Calculations on ScCrNbO₆ in P-31c with r2SCAN+U yield a bulk modulus of 185 GPa.
Calculations on LaVS₃ in Pnma with r²SCAN yield a bulk modulus of 90 GPa.